DFT results

At the r2SCAN level, Al2GaInSb4 (#82) shows a lowest zone-centre optic mode frequency (negative when imaginary) of 56.68 cm^-1 and a κL perpendicular to c at room temperature of 19.96 W m⁻¹ K⁻¹.

According to r2SCAN, Al2AsSb (#31) (at 3 gigapascals) has a lowest zone-centre optic mode frequency (negative when imaginary) of 45.77 cm^-1, a κl,avg (300 K) of 34.51 W m⁻¹ K⁻¹ and a mean phonon thermal conductivity κph at room temperature, excluding phonon-isotope scattering of 35.08 W m⁻¹ K⁻¹.

At the PBEsol level, Al4PAs3 (#160) (at 4 gigapascals) shows a lowest zone-centre optic mode frequency (negative when imaginary) of 55.39 cm^-1, a κl,avg (300 K) of 43.83 W m⁻¹ K⁻¹, a κL perpendicular to c at room temperature of 47.28 W m⁻¹ K⁻¹ and a mean phonon thermal conductivity κph at room temperature, excluding phonon-isotope scattering of 43.83 W m⁻¹ K⁻¹.

According to r2SCAN, LuBaO6I (#149) (ε_biax = +3% in the (0001) plane) has a lowest zone-centre optic mode frequency (negative when imaginary) of 80.10 cm^-1.

According to PBEsol, Ga3PdMg2 (#25) has a lowest zone-centre optic mode frequency (negative when imaginary) of 30.87 cm^-1.

At the MACE-MPA-0 (machine-learned potential) level, InSn2N (#166) shows a lowest zone-centre optic mode frequency (negative when imaginary) of -188.7 cm^-1.

At the MACE-MPA-0 (machine-learned potential) level, CrGe (chromium monogermanide) (#198) (ε_biax = +1.5% in the (001) plane) shows a lowest zone-centre optic mode frequency (negative when imaginary) of 105.0 cm^-1.

According to PET-OMat-S (machine-learned potential), Ba3AsBr3 (Pm-3m) has a lowest zone-centre optic mode frequency (negative when imaginary) of 32.71 cm^-1.